First-principles data

compound, space group, functional, result
AuAg, "R-3m, #166", DFT (PBE), cell volume V (hexagonal axes) 107.7 Å³; number of formula units Z 3
Ag3In5, "P63/mcm, #193", DFT (r2SCAN), cell volume V 361.8 Å³; number of formula units Z 2
defect chalcopyrite CdGa2Te4, -, PET-OMAD-S (machine-learned potential), unit cell volume (14 atoms) 438.3 Å³
NaBaBS3, "C2/m, #12", r²SCAN+rVV10, cell volume 541.4 Å³; number of formula units Z 4
Co4Cu3Al, "Cm, #8", EAM (force field), unit-cell volume 191.7 Å³; number of formula units Z 2; volume per atom 11.98 Å³
ThRh2B2, "I4/mmm, #139", DFT (r2SCAN), cell volume V (Z = 2) 146.2 Å³
Na2NiTi6N9, "C2/m, #12", DFT (r2SCAN), volume of the conventional unit cell (72 atoms) 765.4 Å³
NbMo2, "Fmmm, #69", DFT (PBE), unit cell volume (Z = 4) 197.5 Å³